vdW-DF-C09 gives trigonal NiAgCu4 (space group P-3m1) a total spin moment of 0.18 μB per formula unit.

DFT-r2SCAN gives orthorhombic K2Hg3S4 (space group Ibam) a total spin moment of 0.00 μB per formula unit.